* epsilon-InSe (P-6m2): PET-MAD-S 1.6+D3(BJ) (machine-learned potential) volume of the unit cell (Z = 4) 234.0 Å³
* orthorhombic NiSi2 (nickel silicide) (Pnnm): r²SCAN unit cell volume 80.76 Å³, number of formula units Z 2
* orthorhombic Li2SiS3 (Imm2): r²SCAN unit cell volume (Z = 2) 230.2 Å³
* tetragonal SrPd2AsGe (I4mm): PBEsol volume of the conventional unit cell 193.7 Å³, number of atoms in the cell 10, volume per atom 19.37 Å³
* cubic perovskite LiTaO3: HSE06 conventional cell volume (Z = 1) 60.37 Å³
* trigonal SrCo3O6 (strontium cobalt oxide) (P-31c): r²SCAN+U unit cell volume 239.8 Å³, number of atoms in the cell 20
* SrCaPt2Cd (Pnma): r²SCAN unit cell volume 473.6 Å³, number of atoms in the cell 20, volume per atom 23.68 Å³
* orthorhombic IrNi2Cu intermetallic (Cmcm): MACE-MPA-0 (machine-learned potential) unit-cell volume 195.0 Å³, number of atoms in the cell 16
* hexagonal SnO2 (tin oxide) (P6_222): RPBE unit cell volume (Z = 3) 213.7 Å³
* triclinic C10H8Br2Cl2N2Pt (P-1): HSE06+D3(BJ) unit cell volume 321.4 Å³, number of formula units Z 1
* tetragonal SrAl2SnSi (strontium aluminum tin silicide) (I4mm): HSE06 (remark: doubtful: it relaxed to a cell whose proportions differ from the given one's by over 8%) volume of the conventional unit cell 238.7 Å³, number of atoms in the cell 10
* trigonal BiSCl (P3m1): r²SCAN+D3(BJ) cell volume V (Z = 1) 84.45 Å³
* hexagonal WMo3Se8 (tungsten molybdenum selenide) (P-6m2): MACE-MPA-0+D3(BJ) (machine-learned potential) unit-cell volume 245.1 Å³, number of formula units Z 1, volume per atom 20.42 Å³
* orthorhombic RaVHO2 (Cmcm): r²SCAN+U+rVV10 unit cell volume 285.8 Å³, number of atoms in the cell 20
* ThRh3 (Pm-3m): PET-MAD (a learned potential that was trained on r²SCAN), at its own relaxed structure and not DFT's unit-cell volume (Z = 1) 69.20 Å³
* tetragonal ReAlSi (rhenium aluminum silicide) (I4mm): PET-OMat-S (machine-learned potential) unit cell volume (6 atoms) 82.44 Å³
* orthorhombic PtSnS (platinum tin sulfide) (Pca2_1): HSE06 unit cell volume 230.3 Å³, number of formula units Z 4
* hexagonal CaCuAs (calcium copper arsenide) (P6_3/mmc): HISS cell volume V (Z = 2) 120.3 Å³, volume per atom 20.04 Å³
* trigonal TiSiO4 (P321): PBE conventional cell volume (Z = 2) 229.1 Å³, volume per atom 19.09 Å³
* TiRu2Si (Fm-3m): r²SCAN volume of the unit cell (Z = 4) 212.4 Å³, volume per atom 13.27 Å³
* hexagonal Mg2IrSb (magnesium iridium antimonide) (P6_3/mmc): r²SCAN unit cell volume (8 atoms) 152.1 Å³
* triclinic BaFe2P2O8 (P-1): PBE+U unit cell volume (13 atoms) 167.8 Å³
* cubic KPdP (potassium palladium phosphide) (P2_13): r²SCAN unit cell volume (12 atoms) 273.7 Å³, volume per atom 22.81 Å³
* triclinic C11H7Br2N5O6 (P-1): r²SCAN+rVV10 unit cell volume (Z = 2) 714.9 Å³, volume per atom 11.53 Å³